DFT results

Tc$_{2}$CsP$_{2}$ (I4/mmm); DFT-PBE; enthalpy of formation -0.41 eV per atom
NbTaP$_{2}$ (P$\bar{6}$m2); DFT-PBEsol; enthalpy of formation -1.06 eV per atom
KCu4Se3 (P4/mmm); r2SCAN+rVV10; enthalpy of formation -0.45 eV per atom
ScAg4 (I4/m); DFT-PBEsol; enthalpy of formation -0.23 eV per atom